Computed values

Within DFT-r2SCAN, TiNiPdZn (space group I-4m2) is found to have a field gradient Vzz (Ti) of 0.67 ×10²¹ V/m², a field gradient's asymmetry (Ti) of 0.00, a quadrupole coupling size (Ti) of 4.02 MHz, a highest NQR line (Ti) of 0.861 MHz, a field gradient Vzz (Ni) of -2.98 ×10²¹ V/m² and a field gradient's asymmetry (Ni) of 0.00. NiMgAgF$_6$ (space group C2/c, #15) was studied in r2SCAN+U, where its elastic constant (C44) equals 33.5 GPa, its elastic constant (C55) equals 26.7 GPa, its elastic constant (C66) equals 34.4 GPa, its elastic constant (C15) equals 8.0 GPa, its elastic constant (C25) equals -1.3 GPa and its elastic constant (C35) equals 8.2 GPa. Within DFT-PBEsol, Ga$_{\mathrm{Si}}$ in InLiSi$_2$O$_6$ pyroxene (1 in every 8 substituted) is found to have a lattice constant a of 9.829 Å, a lattice constant b of 9.145 Å, a lattice constant c of 5.447 Å, a mean distance from the doped site to its 4 nearest neighbours of 1.825 Å and a change in volume per atom of 1.357 %. Within HSE06 + SOC, valence-band holes in K$_2$Pb(OH)$_6$ (potassium hexahydroxoplumbate(IV)) (space group R-3, #148) is found to have a Seebeck coefficient at 600 K (doping 1e+18 per cm³) of 831 μV/K, a Seebeck coefficient at 600 K (doping 1e+19 per cm³) of 633 μV/K, a Seebeck coefficient at 600 K (doping 1e+20 per cm³) of 434 μV/K and a Seebeck coefficient at 600 K (doping 1e+21 per cm³) of 235 μV/K. SnPt$_2$Cr (space group Fm-3m, #225) was studied in DFT-r2SCAN (remark: not the ground state), where its volume equals 16.5 Å³/atom. Within PET-MAD-S 1.6 (machine-learned potential), ordered LaRuGe$_{0.5}$Si$_{0.5}$ (space group P4mm, #99) is found to have an elastic constant C44 of 23.43 GPa, a Poisson's ratio (Hill average) of 0.245, a longitudinal speed of sound in a polycrystal of 3.777 km/s, a transverse speed of sound in a polycrystal of 2.195 km/s and an elastic Debye temperature of 259.5 K. In$_2$Te$_2$S (space group I4$_1$md, #109) was studied in r2SCAN+rVV10, where its formation energy equals -0.41 eV/atom. Mobile electrons in PdCs$_2$As$_2$ (space group Cmcm, #63) was studied in r2SCAN + SOC (remark: The undoped crystal's own electrons and holes change the coefficient by 10 μV/K or more up to 10¹⁹ per cm³ at 900 K, and the second set's often at heavier doping and lower temperature too. Those values hang on the gap, and on giving electrons and holes the same relaxation time. r2SCAN usually makes a gap too narrow. HSE06 gives these bands a gap of 1.40 eV), where its Seebeck coefficient at 600 K (doping 1e+18 per cm³) equals -685 μV/K, its Seebeck coefficient at 600 K (doping 1e+19 per cm³) equals -488 μV/K, its Seebeck coefficient at 600 K (doping 1e+20 per cm³) equals -292 μV/K and its Seebeck coefficient at 600 K (doping 1e+21 per cm³) equals -111 μV/K.